DFT results

When Zr5Al3N (P63/mcm) is calculated with r²SCAN, harmonic, at constant volume, the r²SCAN-calculated harmonic lattice heat capacity C_v at 298 K is 200.7 J/(mol K).
We ran r²SCAN, harmonic, at constant volume on BaCu2Te2 (Pnma) and found that its r²SCAN-calculated harmonic lattice heat capacity C_v at 298 K is 122.0 J/(mol K).